First-principles data

formula, symmetry, case, functional, remark, result, measured
double perovskite Ca2MgWO6, -, -, DFT (PBEsol), -, onset energy of strong light absorption (abs. coeff. 10/μm) 3.661 eV; reflectance at 589 nm 17.04 %; RI at 589 nm 2.406; optical constant k at λ = 589 nm 0.000; RI at 193 nm 1.663; optical constant k at λ = 193 nm 0.294, -
tetragonal Ga2SiSe, I-42d, +4.5% shear strain between [100] and [001], HSE06 hybrid DFT, -, onset energy of strong light absorption (abs. coeff. 10/μm) 2.478 eV; reflectance at 589 nm 33.18 %; RI at 589 nm 3.709; optical constant k at λ = 589 nm 0.170; RI at 193 nm 1.764; optical constant k at λ = 193 nm 2.646, -
monoclinic SnGeO2, Pc, +1% biaxial strain in the (010) plane, rev-vdW-DF2, -, onset energy of strong light absorption (abs. coeff. 10/μm) 2.921 eV; reflectance at 589 nm 23.71 %; RI at 589 nm 2.896; optical constant k at λ = 589 nm 0.062; RI at 193 nm 1.533; optical constant k at λ = 193 nm 1.215, -
orthorhombic Ga2HfO5, Cmcm, -, HSE06 hybrid DFT, -, onset energy of strong light absorption (abs. coeff. 10/μm) 6.271 eV; reflectance at 589 nm 9.339 %; RI at 589 nm 1.880; optical constant k at λ = 589 nm 0.000; RI at 193 nm 2.350; optical constant k at λ = 193 nm 0.184, -
monoclinic Pd2GeS6, C2/m, -, r²SCAN+D3(BJ), -, onset energy of strong light absorption (abs. coeff. 10/μm) 1.385 eV; reflectance at 589 nm 50.09 %; RI at 589 nm 4.596; optical constant k at λ = 589 nm 2.350; RI at 193 nm 2.074; optical constant k at λ = 193 nm 1.393, -
rhombohedral LiAlS2, R3m, -, r²SCAN50, -, onset energy of strong light absorption (abs. coeff. 10/μm) 7.805 eV; reflectance at 589 nm 11.69 %; RI at 589 nm 2.039; optical constant k at λ = 589 nm 0.000; RI at 193 nm 2.464; optical constant k at λ = 193 nm 0.002, -
rhombohedral YSiO, R-3m, -, GW (G0W0 from r²SCAN), -, onset energy of strong light absorption (abs. coeff. 10/μm) 2.321 eV; reflectance at 589 nm 31.86 %; RI at 589 nm 3.585; optical constant k at λ = 589 nm 0.152; RI at 193 nm 1.465; optical constant k at λ = 193 nm 1.601, -
BaPbTi2O6, P4mm, 1 + 1 superlattice, mBEEF, doubtful: it relaxed to a cell whose proportions differ from the given one's by over 8%, onset energy of strong light absorption (abs. coeff. 10/μm) 3.602 eV; reflectance at 589 nm 18.15 %; RI at 589 nm 2.485; optical constant k at λ = 589 nm 0.000; RI at 193 nm 2.525; optical constant k at λ = 193 nm 1.566, -
BiAlCl6, R-3, -, DFT (PBEsol), -, onset energy of strong light absorption (abs. coeff. 10/μm) 3.431 eV; reflectance at 589 nm 17.41 %; RI at 589 nm 2.432; optical constant k at λ = 589 nm 0.000; RI at 193 nm 1.374, -
tetragonal Sr2SnO4, P4_2/ncm, +1% uniaxial strain along [001], HSE06 hybrid DFT, -, onset energy of strong light absorption (abs. coeff. 10/μm) 5.660 eV; reflectance at 589 nm 8.678 %; RI at 589 nm 1.835; optical constant k at λ = 589 nm 0.000; RI at 193 nm 2.180; optical constant k at λ = 193 nm 0.230, -
monoclinic InNbP2O8, C2/m, -, r²SCANh, -, onset energy of strong light absorption (abs. coeff. 10/μm) 4.699 eV; reflectance at 589 nm 9.564 %; RI at 589 nm 1.895; optical constant k at λ = 589 nm 0.000; RI at 193 nm 2.084; optical constant k at λ = 193 nm 1.126, -
orthorhombic Sb2SO6, Ccce, -, DFT (PBEsol), -, onset energy of strong light absorption (abs. coeff. 10/μm) 3.061 eV; reflectance at 589 nm 21.01 %; RI at 589 nm 2.693; optical constant k at λ = 589 nm 0.006; RI at 193 nm 1.931; optical constant k at λ = 193 nm 1.736, -
tetragonal HfGeO4, P4/nbm, -, DD-r²SCANH, -, onset energy of strong light absorption (abs. coeff. 10/μm) 6.674 eV; reflectance at 589 nm 10.67 %; RI at 589 nm 1.970; optical constant k at λ = 589 nm 0.000; RI at 193 nm 2.370; optical constant k at λ = 193 nm 0.001, -
tetragonal Be8CoIrAl2, P-4m2, -, HSE06 hybrid DFT, -, onset energy of strong light absorption (abs. coeff. 10/μm) 1.434 eV; reflectance at 589 nm 44.28 %; RI at 589 nm 4.621; optical constant k at λ = 589 nm 1.255; RI at 193 nm 2.326; optical constant k at λ = 193 nm 2.546, -
hexagonal SnS2, P-6m2, -, DFT-LDA, -, onset energy of strong light absorption (abs. coeff. 10/μm) 2.197 eV; reflectance at 589 nm 29.55 %; RI at 589 nm 3.331; optical constant k at λ = 589 nm 0.393; RI at 193 nm 1.871; optical constant k at λ = 193 nm 2.737, SnS2 (P-3m1): refractive index 2.16 (along c)
orthorhombic Ag2HgGeS2Te2, Aem2, -, r2SCAN meta-GGA, -, onset energy of strong light absorption (abs. coeff. 10/μm) 1.566 eV; reflectance at 589 nm 29.09 %; RI at 589 nm 2.890; RI at 193 nm 1.760; optical constant k at λ = 193 nm 1.943, -